BaSr₂CaTe₄ (P2/m)
functional: rev-vdW-DF2
cell volume V (8 atoms): 299.5 Å³
volume per atom: 37.43 Å³

MoPt2-type VPt₂ (Immm)
functional: PET-OMat-S (machine-learned potential)
conventional cell volume: 88.20 Å³
number of formula units Z: 2

Sn2SiGeO8 (Immm)
functional: GGA-PBEsol
cell volume V: 248.7 Å³
number of formula units Z: 2
volume per atom: 10.36 Å³

NaBi (P4/mmm)
functional: GGA-PBEsol
unit cell volume (2 atoms): 55.53 Å³

BaSrPdAg₃Ga₄ (I2₁2₁2₁)
functional: GGA-PBEsol
conventional cell volume: 858.1 Å³
number of formula units Z: 4

ZrGe₂Si₃N₈ (R3̄m)
functional: revPBE
unit cell volume (hexagonal axes, 42 atoms): 425.0 Å³

Cu₂GeSb₂S₆ (I4̄2m)
functional: optB86b-vdW
cell volume V: 1061 Å³
number of atoms in the cell: 44
volume per atom: 24.12 Å³

Sr₄LaY₃Te₈ (R3̄m)
functional: r²SCAN+rVV10
unit-cell volume (hexagonal axes): 1584 Å³
number of formula units Z: 3

Ga₂AlAsSeS₂ (Cm)
functional: r²SCAN
conventional cell volume: 322.0 Å³
number of atoms in the cell: 14

Zr₂CN (Fmmm)
functional: GGA-PBEsol
unit-cell volume: 786.9 Å³
number of atoms in the cell: 64

La₄Cu₃Zn (Pmm2)
functional: r²SCAN
unit cell volume (8 atoms): 201.8 Å³

Ag₂GeS₃ (Cmc2₁)
functional: revTPSS
cell volume: 531.1 Å³
number of atoms in the cell: 24